- Ta2Mo2O11 (R-3m): PBE+D3(BJ) unit-cell volume (hexagonal axes) 705.6 Å³, number of formula units Z 3
- Sc5Al (Cmcm): DFT (r2SCAN) unit cell volume 1099 Å³, number of atoms in the cell 48, volume per atom 22.89 Å³
- Sr2Ag2NiO2Se2 (I4/mmm): DFT (r2SCAN) cell volume 325.8 Å³, number of formula units Z 2, volume per atom 18.10 Å³
- Lu2O3 (Ia-3): r2SCANh volume of the unit cell (80 atoms) 1110 Å³